Computed values

Hf5Ni2Ir [I4/mcm] by DFT-r2SCAN → L* value 78, CIELAB red-green coordinate a* 1, b* value 4, CIELAB chroma C* 4
C2H5KN3O4PS [P-1] by r2SCAN+rVV10 → 3p-projected electron count per K site in the occupied bands 6.0, centroid of the occupied K 3p PDOS (E_VBM = 0) -11.70 eV, 2p-projected electron count per C site in the occupied bands 1.7, centroid of the occupied C 2p PDOS (E_VBM = 0) -6.92 eV, 3p-projected electron count per P site in the occupied bands 1.6, centroid of the occupied P 3p PDOS (E_VBM = 0) -6.24 eV
BaPb2Nb2O8 [R3m] by mBJ → harmonic mean of the directional hole effective masses 1.465 m_e
CaAgAu2 [Cmcm] by DFT-r2SCAN → L* value 90, CIELAB red-green coordinate a* -2, b* value 6, CIELAB chroma C* 7
Rb2EuBr4 [Pbam] by DFT-HSE06 → calculated band gap Eg 3.12 eV
SrY2S3 [Immm] by DFT-r2SCAN → plasma frequency 4.97 eV, rms band velocity at the Fermi level 7.90 ×10⁵ m/s, bulk resistivity × electron mean free path 16.0 ×10⁻¹⁶ Ω m², lowest plasma frequency ωp 4.37 eV, plasma frequency along the direction where it is highest 5.32 eV, ρ × λ (best axis) 13.7 ×10⁻¹⁶ Ω m²
YCu4Al2 [I4/mmm], (101) surface, 11.9 Å film by DFT-PBEsol → electronic DOS in a window of about ±0.2 eV centered on the Fermi energy 0.343 states/eV per atom
ordered Ge0.5Sn0.5O2 [Pmmm] by rigid-ion Morse (force field) → average volume per atom 10.7 Å³/atom
Pb4V2O4(Se2O5)(SeO3)4 [Fdd2], at the r2SCAN geometry by GLLB-SC → calculated band gap Eg 3.43 eV
LuAuGe [P63mc], electrons as charge carriers by r2SCAN + spin-orbit coupling (remark: The undoped crystal's own electrons and holes change the coefficient by 10 μV/K or more up to 10²¹ per cm³ at 300 K, up to 10²¹ at 600 K and up to 10²¹ at 900 K, and the second set's often at heavier doping and lower temperature too. Those values hang on the overlap, and on giving electrons and holes the same relaxation time. r2SCAN can close a real gap) → thermoelectric power at 300 K and a carrier density of 1e+18 cm⁻³ -46 μV K⁻¹, thermoelectric power at 300 K and a carrier density of 1e+19 cm⁻³ -47 μV K⁻¹, thermoelectric power at 300 K and a carrier density of 1e+20 cm⁻³ -57 μV K⁻¹, thermoelectric power at 300 K and a carrier density of 1e+21 cm⁻³ -61 μV K⁻¹
GaHf3N2 [P63/mmc], (10-10) surface by the study of adsorption in HSE06+D4 (starting from r2SCAN's structures) → HSE06+D4 adsorption energy of hydrogen -0.72 eV, HSE06+D4 adsorption energy of nitrogen -1.91 eV, HSE06+D4 adsorption energy difference (H minus N) 1.19 eV
wurtzite BN, Pt_B center, site fraction 1/24 by DFT-HSE06 → calculated max. energy gap near EF 2.759 eV, calculated energy gap between occupied and unoccupied states 1.212 eV, net spin magnetisation per cell 1 μ_B, largest on-site spin moment 0.488 μ_B [experiment: undoped BN (hexagonal, P63/mmc): band gap = 5.97 eV (single crystal)]